DFT results

NiCo3Mn4 (space group P4/mmm, #123) by r2SCAN → net spin moment 2.14 μ_B/atom
In4CdP4Se (space group R3m, #160) by r²SCAN+rVV10 → net spin moment 0.00 μ_B/atom
Ba3SiO5 (space group I4/mcm, #140) by HSE06 → net spin moment 0.00 μ_B/atom
FeLa2SbO7 (space group Imma, #74) by r²SCAN+U → net spin moment 0.00 μ_B/atom
Ni5Fe (space group Cmmm, #65), (010)-oriented surface, film 5.2 angstroms in thickness by LDA → net spin moment 1.03 μ_B/atom
MoRbH2Cl8 (space group P-1, #2) by r²SCAN+U+rVV10 → net spin moment 0.08 μ_B/atom
Hf3PuCe2N6 (space group C2/m, #12) by r2SCAN → net spin moment 0.00 μ_B/atom
La3Cu4Si4 (space group Immm) by r2SCAN → net spin moment 0.00 μ_B/atom
Zn3Ni4Cr (space group P4/mmm, #123) by r2SCAN → net spin moment 0.00 μ_B/atom
Tl3Pu2Br8 (space group C2/m) by r²SCAN+rVV10 → net spin moment 0.85 μ_B/atom
TiSc2N3 (space group C2/m, #12) by r2SCAN → net spin moment 0.00 μ_B/atom
ordered Sr0.5Ca0.5HfO3 (space group Imm2, #44) by r2SCAN → net spin moment 0.00 μ_B/atom
Y5Ge2O12 (space group C2/m) by r2SCAN → net spin moment 0.05 μ_B/atom
TiMnGdNaO6 (space group Pc, #7) by r2SCAN → net spin moment 0.00 μ_B/atom
NiMn3P2 (space group Pmc2_1, #26) by r2SCAN → net spin moment 0.83 μ_B/atom
Ti2ZrGe (space group I-4, #82) by r2SCAN → net spin moment 0.00 μ_B/atom
Zn2Cd5Hg2Te3Se6 (space group C2, #5) by r²SCAN+rVV10 → net spin moment 0.00 μ_B/atom
Pt9VMg2 (space group P4/mmm, #123) by r2SCAN → net spin moment 0.00 μ_B/atom
PtFe5 (space group Cmmm, #65) by r2SCAN → net spin moment 2.44 μ_B/atom
Ti3Fe8Ga (space group R3m) by r2SCAN → net spin moment 1.20 μ_B/atom
Sc6GaAl2 (space group P42/mnm) by r2SCAN → net spin moment 0.00 μ_B/atom
L12 Au3Pt by r2SCAN → net spin moment 0.00 μ_B/atom
Ta2FeBa3O9 (space group P-3m1, #164), under biaxial strain of +3% in the (0001) plane by PBEsol → net spin moment 0.27 μ_B/atom
SnVFe2 (space group Fm-3m, #225) by HSE06+D3 (remark: in its own antiferromagnetic order) → net spin moment 0.00 μ_B/atom
GaSeCl (space group Pnnm, #58) by HSE06+D3 → net spin moment 0.00 μ_B/atom
Ir7NiFe4 (space group P-3m1, #164) by r2SCAN → net spin moment 0.09 μ_B/atom
Fe2PrLaGe6 (space group Pmn2_1, #31), superlattice period 2 + 2 by r2SCAN → net spin moment 0.34 μ_B/atom
Co6FeMn5 (space group Cmmm, #65) by HSE06 → net spin moment 2.49 μ_B/atom
Cu5La4BaO12 (space group P4/m, #83) by r2SCAN → net spin moment 0.00 μ_B/atom
BiYSr2Se5 (space group C2/m, #12) by r2SCAN → net spin moment 0.00 μ_B/atom
CoCaOS (space group Cmc2_1, #36), under +1.5% shear between [010] and [100] by HISS → net spin moment 0.00 μ_B/atom
RhTa6Se2 (space group I4/mmm, #139) by r²SCAN+rVV10 → net spin moment 0.00 μ_B/atom